Simulation summary

When TaON (Pca21, orthorhombic) is calculated with DFT (r2SCAN), the shear modulus is 96 GPa and the Young's modulus is 255 GPa.

We ran r2SCAN+rVV10 on V2OH2F2 (C2/c, monoclinic) (remark: doubtful) and found that its mean electron mass is 4.43 electron masses.

We ran HSE06 + spin-orbit coupling on positive charge carriers (holes) in GaGeAsS (P3m1, trigonal) and found that its Seebeck coefficient at 600 K (doping 1e+18 per cm³) is 534 μV/K, its Seebeck coefficient at 600 K (doping 1e+19 per cm³) is 338 μV/K, its Seebeck coefficient at 600 K (doping 1e+20 per cm³) is 155 μV/K and its Seebeck coefficient at 600 K (doping 1e+21 per cm³) is 49 μV/K.

We ran r2SCAN+U on BaCaFe4O7 (Cc, monoclinic) and found that its quadrupole coupling size (Ca) is 1.61 MHz and its highest NQR line (Ca) is 0.337 MHz.

When ScSbSeTe2 (C2/m, monoclinic) is calculated with rVV10, the lowest optical phonon at the zone centre (negative if imaginary) is 39.20 cm⁻¹.

We ran DFT (r2SCAN) on Ca2RuGa2 (Immm, orthorhombic) and found that its states at the Fermi level is 0.52 per eV per atom.

When Si (001) covered by Mo3Si, with Se segregated at the interface is calculated with r2SCAN with HSE06 band edges (remark: this method failed its lab check), the electron barrier is 0.42 eV and the hole barrier is 0.70 eV.

We ran DFT (r2SCAN) on the Ba2InIrO6(001) surface (C2/m, monoclinic) (terminated by a half-occupied layer of In over O) and found that its surface energy is 0.97 J/m².

We ran r2SCAN+rVV10 on P6/mmm ZrB2(11-20) on Pnma YAlO3(001) (remark: this method failed a lab check: work of separation) and found that its work of separation is 3.24 J/m².

When Ti3VAl2N2 (P3m1) is calculated with DFT (r2SCAN), the bulk modulus is 163 GPa.

When F-43m ScNiSb(110) on Fd-3m Y2Ti2O7(110) is calculated with r2SCAN+rVV10 with HSE06 band edges, the valence offset (film less substrate) is 4.16 eV and the conduction offset (film less substrate) is 0.02 eV.

When silver-site zinc in Ti3Ag2 (I4/mmm, tetragonal) (substituted fraction x = 1/18) is calculated with DFT (PBEsol), the density of states within about 0.4 eV of the Fermi level is 1.112 states/eV per atom.

When V4Mo2Al3 (C2/m) is calculated with DFT (r2SCAN), the volume is 14.5 Å³ per atom.

When Rb2Na2ThS4 (C2/m, monoclinic) is calculated with r2SCAN + spin-orbit coupling, the valence spin splitting is 0.00 meV, the valence spin splitting coefficient α is 0.00 eV Å, the conduction spin splitting is 0.00 meV and the conduction spin splitting coefficient α is 0.00 eV Å.

When bromine hopping between interstitial positions in monoclinic HfO2 (+1 charge state) is calculated with hybrid DFT (HSE06), the migration barrier (within the (1 0 0) plane) is 1.71 eV.

We ran r2SCAN shifted to the HSE06 gap + spin-orbit coupling on Cs2PbCu2Cl6 (C2/m, monoclinic) and found that its refractive index at 589 nm (at 4° from c) is 1.94, its refractive index at 589 nm (along b) is 1.96 and its refractive index at 589 nm (nearly perpendicular to the bc plane) is 2.03.

When a neutral sulfur vacancy defect (site 2 of 5) in Cd5ZnS5Te (P3m1, trigonal) (vs. pure elements, 36 atoms/cell) is calculated with DFT (LDA) (remark: doubtful: it includes the strain energy of another functional's geometry), the defect formation energy is 3.18 eV.

We ran r2SCAN+rVV10 on Ba2Pd3AgSb4 (P-4m2, tetragonal) and found that its elastic constant (C11) is 113 GPa, its elastic constant (C12) is 51.2 GPa, its elastic constant (C13) is 64.1 GPa, its elastic constant (C33) is 112 GPa, its elastic constant (C44) is 31.7 GPa and its elastic constant (C66) is 27.1 GPa.

When TaPt (Cmcm) is calculated with BEEF-vdW, the transverse speed of sound in a polycrystal is 1.631 km/s and the elastic Debye temperature is 213.9 K.

When ilmenite-type ZnGeO3 ((11-20) in-plane biaxial strain of -2.25%) is calculated with DFT (r2SCAN), the onset of strong absorption (10 per μm) is 4.886 eV, the reflectance at 589 nm is 11.06 %, the refractive index at 589 nm is 1.997, the extinction coefficient at 589 nm is 0.000, the refractive index at 193 nm is 2.281 and the extinction coefficient at 193 nm is 0.335.

We ran DFT (r2SCAN) on BaCaZn2 (P4/mmm, tetragonal) and found that its mean Bader basin volume (Ba) is 31.1 Å³, its mean Bader basin volume (Ca) is 15.7 Å³ and its mean Bader basin volume (Zn) is 34.3 Å³.

We ran GFN1-xTB (tight binding) on L12 Ni3Si (remark: without LO-TO splitting) and found that its top optical phonon is 161 cm⁻¹.

When LaMg2NbN4 (Pmn21, orthorhombic) is calculated with hybrid DFT (HSE06), the calculated least direct gap is 3.75 eV and the calculated band gap with spin-orbit coupling is 3.49 eV.

When EuScGe (I4/mmm, tetragonal) is calculated with r2SCAN+U, the mean spins with what they induce (Eu) is 7.1 μB.